Simulation summary

[SevenNet-0 (machine-learned potential)] orthorhombic MgMoO₄ (magnesium molybdate) in No. 63: cell volume V (24 atoms) = 332.7 Å³
[r2SCAN+SOC] Ta3Mo5 in Amm2: cell volume V = 262.5 Å³, number of formula units Z = 2
[SCAN+rVV10] rhombohedral NaBe₄As₃ in No. 166: cell volume V (hexagonal axes, 24 atoms) = 378.8 Å³
[PBE] orthorhombic Ba₂CaPbH₂ in No. 63: cell volume V (Z = 4) = 720.0 Å³, volume per atom = 30.00 Å³
[HSE06] orthorhombic BaSrPt₂Sn₆ in No. 38: cell volume V = 530.8 Å³, number of formula units Z = 2, volume per atom = 26.54 Å³
[rVV10] orthorhombic SnO (tin monoxide) in No. 31: cell volume V (Z = 2) = 78.37 Å³
[PET-MAD-S 1.6 (machine-learned potential)] tetragonal Ca₅Pb₄Al in No. 123: cell volume V = 292.9 Å³, number of atoms in the cell = 10
[MACE-MPA-0 (machine-learned potential)] orthorhombic Ca₂GeTe₃ in No. 71: cell volume V = 373.9 Å³, number of formula units Z = 2